Simulation summary

When perovskite AlTi3C is calculated with r2SCAN meta-GGA, the strongest Raman line efficiency is 0 ×10⁻⁹ per cm per sr and the total Raman efficiency is 0 ×10⁻⁹ per cm per sr.